Computed values

crystal, symmetry, theory, conventional cell volume [Å³], number of atoms in the cell
antifluorite lithium selenide, Fm-3m, r2SCAN+D3(BJ), 207.6, 12